DFT results

formula & space group & theory & wavelength (dip in reflectance) [nm] & reflectance (dip in reflectance) [%] \\
\hline
Ca$_2$Ni$_2$Zn intermetallic & C2/c & r²SCAN & 400 & 50 \\